crystal & symmetry & functional & isochoric specific heat at 298 K [J/(g K)] \\
\hline
ZnGaAlF$_6$ & P312, no. 149 & DFT-r2SCAN & 0.676 \\
Sr$_2$MnHfSe$_5$ & Cmc2$_1$, no. 36 & r2SCAN+rVV10 & 0.269 \\
WPO$_5$ & P2$_1$2$_1$2$_1$, no. 19 & r2SCAN+U & 0.394 \\
CuAl$_5$Te$_8$ & C2, no. 5 & r2SCAN+rVV10 & 0.266 \\
La$_3$Ga$_3$Al$_2$SnO$_{14}$ & P321, no. 150 & DFT-r2SCAN & 0.420 \\
Zn8TeSe7 & F-43m & DFT-r2SCAN & 0.315 \\
trechmannite AgAsS$_2$ & - & DFT-r2SCAN & 0.374 \\
Sr$_2$CuO$_2$Br & R$\bar{3}$m, no. 166 & DFT-r2SCAN & 0.376 \\
CaV$_4$O$_9$ & P4/n, no. 85 & r2SCAN+U & 0.653 \\
Ba$_2$VO$_3$F & Pmmn, no. 59 & r2SCAN+U & 0.381 \\
Sr$_3$YIrO$_6$ & R$\bar{3}$c, no. 167 & DFT-r2SCAN & 0.357 \\
MgZrTeO$_6$ & P$\bar{3}$1c, no. 163 & DFT-r2SCAN & 0.487 \\
Ag2O3 & Fdd2 & DFT-r2SCAN & 0.368 \\
SrAg$_2$SiSe$_4$ & I222, no. 23 & r2SCAN+rVV10 & 0.290 \\
half-Heusler TiRhSb & - & DFT-r2SCAN & 0.255 \\
orthorhombic dicalcium silicide & - & DFT-r2SCAN & 0.649 \\
AgGaSeS & Cc & DFT-r2SCAN & 0.322 \\
LaZnPO & R-3m & DFT-r2SCAN & 0.356 \\
Dy$_3$BeCrS$_7$ & P6$_3$, no. 173 & DFT-r2SCAN & 0.343 \\
Na2CuP & Cmcm & DFT-r2SCAN & 0.663 \\
CaNb$_2$F$_{12}$ & C2, no. 5 & r2SCAN+rVV10 & 0.674 \\